DFT results

Zn$_{6}$AuNi (space group C2/m) was studied in DFT-r2SCAN, where its field gradient Vzz (Ni) equals 1.36 ×10²¹ V/m², its field gradient's asymmetry (Ni) equals 0.29, its quadrupole coupling size (Ni) equals 5.31 MHz and its highest NQR line (Ni) equals 2.69 MHz.
GaRhFeV (space group F$\bar{4}$3m) was studied in DFT-r2SCAN, where its nearest neighbours (Fe–Ga) equals 2.56 Å, its nearest neighbours (V–Fe) equals 2.56 Å and its nearest neighbours (V–Rh) equals 2.56 Å.
Within DFT-r2SCAN, a (010) slab of AlMgF$_{5}$ (space group Immm) (terminated by F over MgAlF$_{3}$) is found to have an outer atoms move out from slab middle (F) of 0.07 Å.
Al$_{2}$NdLaO$_{6}$ (space group R32) was studied in DFT-r2SCAN, where its volume equals 10.8 Å³ per atom.